Cs3KRb2Cl3Br3 (Cmm2, No. 35) by PET-OMat-S (machine-learned potential) -> unit cell volume 877.0 Å³, number of formula units Z 2
MgGa6GeAs8 (F-43m, No. 216) by DFT-r2SCAN -> conventional cell volume (Z = 4) 1494 Å³